First-principles data

indium aluminum ruthenium oxide InAlRuO6 [P-31c, no. 163] | r2SCAN | vibrational free energy (50 K) 74 meV/atom | vibrational free energy (100 K) 73 meV/atom | vibrational free energy (200 K) 66 meV/atom | vibrational free energy (298 K) 52 meV/atom | vibrational free energy (600 K) -23 meV/atom | vibrational free energy (1000 K) -179 meV/atom
tantalum cobalt silicide Ta2Co3Si [P63/mmc, no. 194] | r2SCAN | colour CIELAB (L*) 78 | colour CIELAB (a*) 2 | colour CIELAB (b*) -3 | colour CIELAB (C*) 4
bismuth manganese sulfide Bi4MnS7 [C2/m, no. 12] | r2SCAN | hole mass (at 2° from a) 0.72 m_e | hole mass (along b) 1.1 m_e | hole mass (at 2° from the normal to the ab plane) 2.3 m_e
Ga2Al2NP3 [P3m1, no. 156] | LDA (remark: doubtful: it includes the strain energy of another functional's geometry) | formation energy -0.5 eV per atom
RbNpS2 [P63/mmc] | r2SCAN+rVV10 | formation energy -1.9 eV per atom
CaMgAsBr [R-3m, no. 166] | r2SCAN+rVV10 shifted to the HSE06 gap | refractive index at long wavelengths 2.32 | electronic permittivity 5.37 | refractive index at 589 nm 2.48 | birefringence at long wavelengths 0.031 | birefringence at 589 nm 0.054 | Abbe number 11
Cu2Ga2SeS3 [C2] | r2SCAN | largest Pockels coefficient 3.08 pm/V | largest n3r 68.5 pm/V | largest n3r over the permittivity along the field 6.66 pm/V
Sr3Cu2In9 [Immm] | r2SCAN | permittivity at 633 nm (ε1) -3.4 | permittivity at 633 nm (ε2) 24
Cu | r2SCAN | absorption of a small sphere in water (400 to 700 nm) 28 μm²/μm³ | absorption of a small sphere in water (700 to 1350 nm) 1.3 μm²/μm³
TaWMo4 [Cmmm], -1% biaxial strain in the (010) plane | r2SCAN | lowest optical phonon at the zone centre (negative if imaginary) 143.7 cm⁻¹
Fe6IrAl intermetallic [R-3m, no. 166] | PBEsol (remark: without LO-TO splitting) | highest zone-center phonon 354 cm⁻¹
Ca3TeO6 [R3, no. 146] | r2SCAN | electron self-trapping energy 0.95 eV | depth of the self-trapped electron's level 2.67 eV | self-trapping energy of an electron on a metal or metalloid 0.95 eV